Calculated properties

DFT-r2SCAN predicts that orthorhombic MgMnSb in Pnma has a Mn 3d contribution to N(E_F) in states per eV per Mn atom of 0.92, a Sb 5s contribution to N(E_F) in states per eV per Sb atom of 0.009 and a Sb 5p contribution to N(E_F) in states per eV per Sb atom of 0.11.
DFT-r2SCAN predicts that V3W3Al2 in R32 has a V 3d contribution to N(E_F) in states per eV per V atom of 1.38, a W 5d contribution to N(E_F) in states per eV per W atom of 0.49 and an Al 3p contribution to N(E_F) in states per eV per Al atom of 0.20.
DFT-r2SCAN predicts that Pd8AlTe2 in C2/m has a Pd 4d contribution to N(E_F) in states per eV per Pd atom of 0.27, an Al 3p contribution to N(E_F) in states per eV per Al atom of 0.27, a Te 5s contribution to N(E_F) in states per eV per Te atom of 0.048 and a Te 5p contribution to N(E_F) in states per eV per Te atom of 0.50.
DFT-r2SCAN predicts that cubic NiCuZn2 in Fm-3m has a Ni 3d contribution to N(E_F) in states per eV per Ni atom of 0.58, a Cu 3d contribution to N(E_F) in states per eV per Cu atom of 0.087 and a Zn 3d contribution to N(E_F) in states per eV per Zn atom of 0.010.
DFT-r2SCAN gives monoclinic Hf3TiPt4 in Pm a Hf 5d contribution to N(E_F) in states per eV per Hf atom of 0.68, a Ti 3d contribution to N(E_F) in states per eV per Ti atom of 1.10 and a Pt 5d contribution to N(E_F) in states per eV per Pt atom of 0.11.
DFT-r2SCAN predicts that U3NiRu2Al3 in P-62m has a U 6d contribution to N(E_F) in states per eV per U atom of 0.22, a U 5f contribution to N(E_F) in states per eV per U atom of 0.65, a Ni 3d contribution to N(E_F) in states per eV per Ni atom of 0.11, a Ru 4d contribution to N(E_F) in states per eV per Ru atom of 0.18 and an Al 3p contribution to N(E_F) in states per eV per Al atom of 0.15.
DFT-r2SCAN predicts that tetragonal YbNi2P2 in I4/mmm has an Yb 5d contribution to N(E_F) in states per eV per Yb atom of 0.27, an Yb 4f contribution to N(E_F) in states per eV per Yb atom of 0.95, a Ni 3d contribution to N(E_F) in states per eV per Ni atom of 0.46 and a P 3p contribution to N(E_F) in states per eV per P atom of 0.20.
DFT-r2SCAN gives tetragonal Sr2PdPt3Zn4 in P-4m2 a Sr 4d contribution to N(E_F) in states per eV per Sr atom of 0.32, a Pd 4d contribution to N(E_F) in states per eV per Pd atom of 0.18, a Pt 5d contribution to N(E_F) in states per eV per Pt atom of 0.15 and a Zn 3d contribution to N(E_F) in states per eV per Zn atom of 0.007.